Simulation summary

Formula; Symmetry; Theory; Remark; Result
Mn4Pt5; I4/mmm; PET-OMat-S (machine-learned potential); not the ground state; volume of the unit cell (18 atoms) 271.8 Å³
NbTaSi4; #181; DFT-r2SCAN; -; "volume of the unit cell 260.6 Å³; number of formula units Z 3"
Sc2Al2Na4Te3Se5; #8; DFT-HSE06; -; "volume of the unit cell 783.2 Å³; number of formula units Z 2"
HgPd2Cs2; #71; DFT-r2SCAN; -; volume of the unit cell (Z = 2) 307.5 Å³